Computed values

At the DFT (LDA) level, Sr6Sb2AsBr3 (space group C2/m) (remark: doubtful: it includes the strain energy of another functional's geometry) shows a formation energy per atom of -1.63 eV atom⁻¹.
At the DFT-r2SCAN level, Mg$_4$IrPdIn$_2$ (space group No. 187) shows a formation energy per atom of -0.42 eV atom⁻¹.
According to r2SCAN+U, NaCoHP$_2$O$_7$ (space group No. 1) has a formation energy per atom of -2.17 eV atom⁻¹.
According to DFT-r2SCAN, La$_3$Ag$_2$Au$_4$ (space group No. 12) has a formation energy per atom of -0.71 eV atom⁻¹.
According to DFT-r2SCAN, Ta$_2$Ti$_4$C$_3$N$_3$ (space group No. 156) has a formation energy per atom of -1.22 eV atom⁻¹.
According to DFT-r2SCAN, La6Pd13Zn4 (space group Im-3m) has a formation energy per atom of -0.83 eV atom⁻¹.
According to DFT-r2SCAN, Cr3Fe (space group Cmmm) has a formation energy per atom of 0.17 eV atom⁻¹.
According to r2SCAN+D4, ordered CdSe$_{0.4}$Te$_{0.6}$ (space group No. 119) (remark: doubtful: it includes the strain energy of another functional's geometry) has a formation energy per atom of -0.60 eV atom⁻¹.
At the DFT-r2SCAN level, Na2LiTlF6 (space group P21/c) shows a formation energy per atom of -2.63 eV atom⁻¹.
According to r2SCAN+rVV10, Na2AgBr3 (space group Immm) has a formation energy per atom of -1.33 eV atom⁻¹.
According to DFT-r2SCAN, Li$_2$USeS$_2$ (space group No. 12) has a formation energy per atom of -1.64 eV atom⁻¹.